{"formula": "Au2PdSr2Ba2", "sg": "C2/m", "xc": "DFT-r2SCAN", "nearest neighbours (Sr–Pd) [Å]": 3.06, "nearest neighbours (Ba–Pd) [Å]": 3.15, "nearest neighbours (Au–Au) [Å]": 3.22}